DFT results

1. Ba-Pb compound BaPb in Cmcm, no. 63: DFT-r2SCAN mean Bader basin volume (Ba) 33.5 Å³, mean Bader basin volume (Pb) 50.0 Å³